Simulation summary

- Cr2FeMn [Pmmm]: r2SCAN meta-GGA theoretical density 7.21 g cm⁻³
- AlO6Pt2 [P42/mnm]: r2SCAN meta-GGA theoretical density 9.32 g cm⁻³, atomization energy per atom 4.91 eV atom⁻¹, DOS at EF 0.372 per eV per atom
- BaIn2LaZn2 [P-3m1]: r2SCAN meta-GGA theoretical density 6.136 g cm⁻³, average nearest-neighbor distance 3.038 Å, cell parameter a 4.871 Å, c 8.384 Å, average distance between Zn and its 7 nearest neighbours 3.058 Å, average distance between In and its 7 nearest neighbours 3.091 Å
- Ni2TiSiO6 [R3]: r²SCAN+U theoretical density 5.11 g cm⁻³, signed distance to the hull of all other phases (positive above) 75 meV atom⁻¹
- amorphous Fe0.78Zr0.1B0.12: r2SCAN meta-GGA (remark: a learned potential made the glass) mass per unit volume 7.36 g cm⁻³
- Sr2MgWO6 [C2/m]: r2SCAN meta-GGA theoretical density 6.43 g cm⁻³
- CoPt2Zn [P4/mmm]: r2SCAN meta-GGA theoretical density 15.49 g cm⁻³, atomization energy per atom 4.76 eV atom⁻¹
- FeB-type TiSi [Pnma]: r2SCAN meta-GGA theoretical density 4.28 g cm⁻³, atomization energy per atom 5.47 eV atom⁻¹, DOS at EF 0.244 per eV per atom; vs experiment: density = 4.34 g/cm³ (orthorhombic, printed as specific gravity)
- Ag6PSbSe6 [R3]: r2SCAN meta-GGA theoretical density 6.187 g cm⁻³, average nearest-neighbor distance 2.506 Å, cell parameter a 11.44 Å, c 9.046 Å, average distance from the Se site to its 4 nearest neighbors 2.618 Å
- LaScSb [P4/nmm]: r²SCAN+rVV10 theoretical density 5.96 g cm⁻³
- Ga12N14O2Zn5 [Pm]: r2SCAN meta-GGA theoretical density 5.76 g cm⁻³, signed distance to the hull of all other phases (positive above) 31 meV atom⁻¹, atomization energy per atom 4.11 eV atom⁻¹
- niobium oxide phosphate [Pca21]: r2SCAN meta-GGA theoretical density 3.38 g cm⁻³, signed distance to the hull of all other phases (positive above) -39 meV atom⁻¹, atomization energy per atom 6.13 eV atom⁻¹
- Ga2S3SeTl2 [R3m]: r²SCAN+D3(BJ) theoretical density 5.927 g cm⁻³, average nearest-neighbor distance 2.495 Å, cell parameter a 3.818 Å, c 48.17 Å, average distance from the Tl site to its 4 nearest neighbors 2.630 Å
- Al4Au8Y [I4/mmm]: r2SCAN meta-GGA theoretical density 12.86 g cm⁻³, signed distance to the hull of all other phases (positive above) 18 meV atom⁻¹, atomization energy per atom 4.01 eV atom⁻¹, DOS at EF 0.36 per eV per atom
- cubic strontium titanium trioxide [Pm-3m]: r2SCAN meta-GGA theoretical density 5.11 g cm⁻³, signed distance to the hull of all other phases (positive above) -46 meV atom⁻¹, atomization energy per atom 6.45 eV atom⁻¹; vs experiment: density = 5.1 g/cm³
- amorphous Ge0.5Si0.5O2: r²SCAN+rVV10 (remark: a learned potential made the glass) density (d) 2.931 g cm⁻³, elastic modulus (E) 55.790 GPa, average coordination number of the cations 4.020, average bond length d_avg 1.685 Å, formation energy -2.341 eV atom⁻¹
- PbSi6 [R-3]: r2SCAN meta-GGA theoretical density 4.01 g cm⁻³, signed distance to the hull of all other phases (positive above) 155 meV atom⁻¹, atomization energy per atom 4.25 eV atom⁻¹
- amorphous As28Ge26Se28Te18: r²SCAN+rVV10 (remark: a learned potential made the glass) density (d) 4.836 g cm⁻³, elastic modulus (E) 23.873 GPa, average number of nearest neighbors per atom 2.797, average bond length d_avg 2.497 Å, formation energy -0.023 eV atom⁻¹
- amorphous Ge0.1As0.26Sb0.23Te0.213Se0.197: a learned potential mass per unit volume 5.252 g cm⁻³, total atomic number density 32.44 atoms/nm³, average number of nearest neighbors per atom 2.875
- amorphous Al0.48Zr0.31La0.21O1.66: r²SCAN+rVV10 (remark: a learned potential made the glass) mass per unit volume 4.73 g cm⁻³
- LuCuOTe [P4/nmm]: r2SCAN meta-GGA theoretical density 8.841 g cm⁻³, average nearest-neighbor distance 2.433 Å, cell parameter a 3.911 Å, c 9.384 Å, average distance from the Lu site to its 4 nearest neighbors 2.217 Å
- Sm3CdN [Pm-3m]: HSE06 hybrid DFT theoretical density 7.91 g cm⁻³, signed distance to the hull of all other phases (positive above) -43 meV atom⁻¹
- SrMgGe [Pnma]: r2SCAN meta-GGA theoretical density 3.96 g cm⁻³, atomization energy per atom 3.09 eV atom⁻¹
- FeV [P4/mmm]: DFT (PBEsol) theoretical density 7.560 g cm⁻³, average nearest-neighbor distance 2.445 Å, cell parameter a 2.445 Å, c 3.923 Å, average distance from the Fe site to its 12 nearest neighbors 2.558 Å